Simulation summary

DFT-r2SCAN gives InPd2BaGe [P4/nmm] a hyperbolic spectral bandwidth Δ(ħω) of 0.00 eV and an average interband ε₂ between 800 and 2500 nm of 35.